First-principles data

r2SCAN + SOC gives holes in CuAlTeSe [I212121] (remark: The undoped crystal's own electrons and holes change the coefficient by 10 μV/K or more up to 10¹⁸ per cm³ at 900 K, and the second set's often at heavier doping and lower temperature too. Those values hang on the gap, and on giving electrons and holes the same relaxation time. r2SCAN usually makes a gap too narrow. HSE06 gives these bands a gap of 1.70 eV) a (S²σ/τ)_max at room temperature subject to abs(S) ≥ 100 μV/K of 8.1 ×10¹⁰ W/(m K² s). HSE06 + SOC gives p-type transport in Pd3P2S8 [P-3m1, No. 164] a (S²σ/τ)_max at room temperature subject to abs(S) ≥ 100 μV/K of 8.2 ×10¹⁰ W/(m K² s). HSE06 + SOC predicts that p-type transport in orthorhombic CsPbBr3 [Pnma, No. 62] has a peak relaxation-time-normalized power factor at room temperature of 11 ×10¹⁰ W/(m K² s), a peak relaxation-time-normalized power factor at 600 K of 17 ×10¹⁰ W/(m K² s) and a peak relaxation-time-normalized power factor at 900 K of 19 ×10¹⁰ W/(m K² s). r2SCAN + SOC gives holes in La2Be2O5 [C2/c] a peak relaxation-time-normalized power factor at room temperature of 11 ×10¹⁰ W/(m K² s), a peak relaxation-time-normalized power factor at 600 K of 25 ×10¹⁰ W/(m K² s) and a peak relaxation-time-normalized power factor at 900 K of 33 ×10¹⁰ W/(m K² s). HSE06 + SOC predicts that p-type transport in Cu2CdSnSe2S2 [C2, No. 5] has a peak relaxation-time-normalized power factor at room temperature of 12 ×10¹⁰ W/(m K² s), a peak relaxation-time-normalized power factor at 600 K of 39 ×10¹⁰ W/(m K² s) and a peak relaxation-time-normalized power factor at 900 K of 67 ×10¹⁰ W/(m K² s). HSE06 + SOC gives p-type transport in cadmium phosphide (CdP4) [P21/c, No. 14] a peak relaxation-time-normalized power factor at room temperature of 12 ×10¹⁰ W/(m K² s), a peak relaxation-time-normalized power factor at 600 K of 33 ×10¹⁰ W/(m K² s) and a peak relaxation-time-normalized power factor at 900 K of 55 ×10¹⁰ W/(m K² s). HSE06 + SOC predicts that holes in BiAlO3 [R3m] has a peak relaxation-time-normalized power factor at room temperature of 29 ×10¹⁰ W/(m K² s), a peak relaxation-time-normalized power factor at 600 K of 84 ×10¹⁰ W/(m K² s) and a peak relaxation-time-normalized power factor at 900 K of 120 ×10¹⁰ W/(m K² s). r2SCAN + SOC gives holes in BaSi2 [P4332] (remark: The undoped crystal's own electrons and holes change the coefficient by 10 μV/K or more up to 10¹⁸ per cm³ at 300 K, up to 10²⁰ at 600 K and up to 10²⁰ at 900 K, and the second set's often at heavier doping and lower temperature too. Those values hang on the gap, and on giving electrons and holes the same relaxation time. r2SCAN usually makes a gap too narrow. HSE06 gives these bands a gap of 0.36 eV) a peak relaxation-time-normalized power factor at room temperature of 12 ×10¹⁰ W/(m K² s), a peak relaxation-time-normalized power factor at 600 K of 27 ×10¹⁰ W/(m K² s) and a peak relaxation-time-normalized power factor at 900 K of 34 ×10¹⁰ W/(m K² s). HSE06 + SOC predicts that p-type transport in cadmium zinc selenide (CdZnSe2) [R3m, No. 160] has a peak relaxation-time-normalized power factor at room temperature of 6.2 ×10¹⁰ W/(m K² s), a peak relaxation-time-normalized power factor at 600 K of 20 ×10¹⁰ W/(m K² s) and a peak relaxation-time-normalized power factor at 900 K of 38 ×10¹⁰ W/(m K² s). r2SCAN + SOC predicts that conduction electrons in lithium barium zirconium fluoride (LiBaZr2F11) [I4/m, No. 87] (remark: The electrons are so heavy that they may hop rather than move in bands, which the calculation assumes) has a peak relaxation-time-normalized power factor at room temperature of 1.9 ×10¹⁰ W/(m K² s), a peak relaxation-time-normalized power factor at 600 K of 1.9 ×10¹⁰ W/(m K² s) and a peak relaxation-time-normalized power factor at 900 K of 2.7 ×10¹⁰ W/(m K² s). r2SCAN + SOC gives p-type transport in monoclinic NaSbS2 [C2/c, No. 15] a peak relaxation-time-normalized power factor at room temperature of 3.4 ×10¹⁰ W/(m K² s), a peak relaxation-time-normalized power factor at 600 K of 13 ×10¹⁰ W/(m K² s) and a peak relaxation-time-normalized power factor at 900 K of 24 ×10¹⁰ W/(m K² s). HSE06 + SOC predicts that p-type transport in CaNb2O3(PO4)2 [C2/c, No. 15] has a peak relaxation-time-normalized power factor at room temperature of 4.8 ×10¹⁰ W/(m K² s). HSE06 + SOC predicts that p-type transport in Sn2IF3 [Cmcm, No. 63] has a peak relaxation-time-normalized power factor at room temperature of 11 ×10¹⁰ W/(m K² s), a peak relaxation-time-normalized power factor at 600 K of 28 ×10¹⁰ W/(m K² s) and a peak relaxation-time-normalized power factor at 900 K of 41 ×10¹⁰ W/(m K² s). r2SCAN + SOC predicts that p-type transport in α-Be3N2 has a peak relaxation-time-normalized power factor at room temperature of 23 ×10¹⁰ W/(m K² s), a peak relaxation-time-normalized power factor at 600 K of 59 ×10¹⁰ W/(m K² s) and a peak relaxation-time-normalized power factor at 900 K of 89 ×10¹⁰ W/(m K² s). HSE06 + SOC gives p-type transport in NaBa4CuO4(CO3)2 [I-42m, No. 121] a peak relaxation-time-normalized power factor at room temperature of 7.7 ×10¹⁰ W/(m K² s), a peak relaxation-time-normalized power factor at 600 K of 14 ×10¹⁰ W/(m K² s) and a peak relaxation-time-normalized power factor at 900 K of 21 ×10¹⁰ W/(m K² s). r2SCAN + SOC predicts that p-type transport in K2CdP2O7 [C2/c, No. 15] has a peak relaxation-time-normalized power factor at room temperature of 6.1 ×10¹⁰ W/(m K² s), a peak relaxation-time-normalized power factor at 600 K of 12 ×10¹⁰ W/(m K² s) and a peak relaxation-time-normalized power factor at 900 K of 14 ×10¹⁰ W/(m K² s). r2SCAN + SOC gives conduction electrons in antimonselite (Sb2Se3) (remark: The undoped crystal's own electrons and holes change the coefficient by 10 μV/K or more up to 10¹⁸ per cm³ at 900 K, and the second set's often at heavier doping and lower temperature too. Those values hang on the gap, and on giving electrons and holes the same relaxation time. r2SCAN usually makes a gap too narrow. HSE06 gives these bands a gap of 1.31 eV) a peak relaxation-time-normalized power factor at room temperature of 12 ×10¹⁰ W/(m K² s), a peak relaxation-time-normalized power factor at 600 K of 23 ×10¹⁰ W/(m K² s) and a peak relaxation-time-normalized power factor at 900 K of 33 ×10¹⁰ W/(m K² s). HSE06 + SOC predicts that p-type transport in gold niobium telluride (Au3NbTe4) [P-43m, No. 215] has a (S²σ/τ)_max at room temperature subject to abs(S) ≥ 100 μV/K of 4.5 ×10¹⁰ W/(m K² s) and a (S²σ/τ)_max at T = 600 K subject to abs(S) ≥ 100 μV/K of 15 ×10¹⁰ W/(m K² s). HSE06 + SOC predicts that electrons in BaSr5S6 [C2/m] has a peak relaxation-time-normalized power factor at room temperature of 10 ×10¹⁰ W/(m K² s), a peak relaxation-time-normalized power factor at 600 K of 28 ×10¹⁰ W/(m K² s) and a peak relaxation-time-normalized power factor at 900 K of 48 ×10¹⁰ W/(m K² s). r2SCAN + SOC gives conduction electrons in KNO3-IV (remark: The electrons are so heavy that they may hop rather than move in bands, which the calculation assumes) a peak relaxation-time-normalized power factor at room temperature of 12 ×10¹⁰ W/(m K² s), a peak relaxation-time-normalized power factor at 600 K of 15 ×10¹⁰ W/(m K² s) and a peak relaxation-time-normalized power factor at 900 K of 14 ×10¹⁰ W/(m K² s). HSE06 + SOC predicts that conduction electrons in argyrodite Li6O(PO4)Cl has a peak relaxation-time-normalized power factor at room temperature of 3.1 ×10¹⁰ W/(m K² s), a peak relaxation-time-normalized power factor at 600 K of 8.7 ×10¹⁰ W/(m K² s) and a peak relaxation-time-normalized power factor at 900 K of 16 ×10¹⁰ W/(m K² s). HSE06 + SOC predicts that conduction electrons in indium aluminum fluoride (InAlF4) [C2/c, No. 15] has a peak relaxation-time-normalized power factor at room temperature of 19 ×10¹⁰ W/(m K² s), a peak relaxation-time-normalized power factor at 600 K of 36 ×10¹⁰ W/(m K² s) and a peak relaxation-time-normalized power factor at 900 K of 56 ×10¹⁰ W/(m K² s). r2SCAN + SOC gives p-type transport in MgSiAsP [Cc, No. 9] a peak relaxation-time-normalized power factor at room temperature of 28 ×10¹⁰ W/(m K² s), a peak relaxation-time-normalized power factor at 600 K of 52 ×10¹⁰ W/(m K² s) and a peak relaxation-time-normalized power factor at 900 K of 62 ×10¹⁰ W/(m K² s). HSE06 + SOC gives electrons in Ca3Al2As4 [C2/c] a peak relaxation-time-normalized power factor at room temperature of 14 ×10¹⁰ W/(m K² s), a peak relaxation-time-normalized power factor at 600 K of 31 ×10¹⁰ W/(m K² s) and a peak relaxation-time-normalized power factor at 900 K of 45 ×10¹⁰ W/(m K² s).